DFT results

Q: What does r²SCAN give for CrNi2Rh3 (Cmmm, no. 65)?
A: The plasma frequency is 5.11 eV, the rms Fermi velocity is 3.63 ×10⁵ m/s, the resistivity times mean free path is 7.80 ×10⁻¹⁶ Ω m², the lowest plasma frequency is 4.41 eV, the highest plasma frequency is 5.64 eV and the resistivity times mean free path along best axis is 6.83 ×10⁻¹⁶ Ω m².

Q: What does r²SCAN give for LaRhZnGe2 (I-4m2, no. 119)?
A: The plasma frequency is 3.71 eV, the rms Fermi velocity is 4.63 ×10⁵ m/s, the resistivity times mean free path is 17.6 ×10⁻¹⁶ Ω m², the lowest plasma frequency is 3.52 eV, the highest plasma frequency is 4.07 eV and the resistivity times mean free path along best axis is 14.3 ×10⁻¹⁶ Ω m².

Task: estimate the r²SCAN result for LaGdOs2P2O2 (P4mm, no. 99).
Answer: plasma frequency 2.75 eV, rms Fermi velocity 5.08 ×10⁵ m/s, resistivity times mean free path 35.2 ×10⁻¹⁶ Ω m², lowest plasma frequency 0.33 eV, highest plasma frequency 3.36 eV and resistivity times mean free path along best axis 23.6 ×10⁻¹⁶ Ω m²

Q: What does r²SCAN+rVV10 give for Sr8NiZn2 (C2/m, no. 12)?
A: The plasma frequency is 1.89 eV, the rms Fermi velocity is 2.68 ×10⁵ m/s, the resistivity times mean free path is 39.6 ×10⁻¹⁶ Ω m², the lowest plasma frequency is 1.76 eV, the highest plasma frequency is 2.08 eV and the resistivity times mean free path along best axis is 34.1 ×10⁻¹⁶ Ω m².

Task: estimate the r²SCAN result for La3Au7Si4 (C2/m).
Answer: plasma frequency 3.00 eV, rms Fermi velocity 4.30 ×10⁵ m/s, resistivity times mean free path 25.9 ×10⁻¹⁶ Ω m², lowest plasma frequency 2.56 eV, highest plasma frequency 3.66 eV and resistivity times mean free path along best axis 18.2 ×10⁻¹⁶ Ω m²

Task: estimate the r²SCAN result for CaF2-type PtGa2.
Answer: plasma frequency 8.51 eV, rms Fermi velocity 11.6 ×10⁵ m/s and resistivity times mean free path 8.10 ×10⁻¹⁶ Ω m²

Q: What does r²SCAN give for ScNiPb (P-62m, no. 189)?
A: The plasma frequency is 2.95 eV, the rms Fermi velocity is 4.73 ×10⁵ m/s, the resistivity times mean free path is 27.8 ×10⁻¹⁶ Ω m², the lowest plasma frequency is 1.09 eV, the highest plasma frequency is 4.88 eV and the resistivity times mean free path along best axis is 10.6 ×10⁻¹⁶ Ω m².

Task: estimate the r²SCAN+rVV10 result for La4Bi2AsS (Imma, no. 74).
Answer: plasma frequency 2.74 eV, rms Fermi velocity 5.10 ×10⁵ m/s, resistivity times mean free path 34.6 ×10⁻¹⁶ Ω m², lowest plasma frequency 2.68 eV, highest plasma frequency 2.78 eV and resistivity times mean free path along best axis 33.4 ×10⁻¹⁶ Ω m²

Q: What does r²SCAN give for V4W5Mo4 (C2/m, no. 12)?
A: The plasma frequency is 6.13 eV, the rms Fermi velocity is 6.84 ×10⁵ m/s, the resistivity times mean free path is 9.52 ×10⁻¹⁶ Ω m², the lowest plasma frequency is 5.95 eV, the highest plasma frequency is 6.29 eV and the resistivity times mean free path along best axis is 8.96 ×10⁻¹⁶ Ω m².

Q: What does r²SCAN give for CaAuGa2Al (Imm2)?
A: The plasma frequency is 5.44 eV, the rms Fermi velocity is 8.29 ×10⁵ m/s, the resistivity times mean free path is 14.6 ×10⁻¹⁶ Ω m², the lowest plasma frequency is 5.11 eV, the highest plasma frequency is 5.69 eV and the resistivity times mean free path along best axis is 13.9 ×10⁻¹⁶ Ω m².

Q: What does r²SCAN give for BiPtInO6 (P42nm, no. 102)?
A: The plasma frequency is 0.51 eV, the rms Fermi velocity is 1.89 ×10⁵ m/s, the resistivity times mean free path is 514 ×10⁻¹⁶ Ω m², the lowest plasma frequency is 0.50 eV, the highest plasma frequency is 0.51 eV and the resistivity times mean free path along best axis is 456 ×10⁻¹⁶ Ω m².

Q: What does r²SCAN+rVV10 give for AuNb2Se6 (C2/m, no. 12)?
A: The plasma frequency is 2.18 eV, the rms Fermi velocity is 3.48 ×10⁵ m/s, the resistivity times mean free path is 41.7 ×10⁻¹⁶ Ω m², the lowest plasma frequency is 0.70 eV, the highest plasma frequency is 3.46 eV and the resistivity times mean free path along best axis is 18.3 ×10⁻¹⁶ Ω m².